DFT results

r2SCAN+rVV10 predicts that IrSn3S (C2/c, monoclinic) has a mean atomic volume of 23.6 Å³/atom.